When ZnTi3O [Cmcm] is calculated with r²SCAN, the magnetic moment is 0.00 μB per formula unit.

When ZnLi2SiSe4 [I-4] is calculated with r2SCAN+rVV10, the net moment is 0.00 μB/formula unit.

When CdLu2O4 [Fd-3m] is calculated with r2SCAN0, the total magnetic moment is 0.00 μB/formula unit.

We ran r2SCAN+U on MoErF6 [Fm-3m] (remark: 4f moments left out) and found that its total magnetic moment is 0.00 μB per formula unit.

When RbAgZrSeS2 [Pnma] is calculated with r²SCAN, the magnetic moment per formula unit is 0.00 μB.

We ran r2SCAN+rVV10 on AgP3Se6 [R3] and found that its total spin moment is 0.00 μB per formula unit.

We ran r²SCAN on PtIrNiMn [Pmmm] (remark: another spin order may be lower) and found that its net magnetic moment is 4.52 μB per formula unit.

When V3AlO6 [R3] is calculated with GGA-PBE (remark: other calculations of this phase find no net moment), the total magnetic moment is 6.0 μB/formula unit.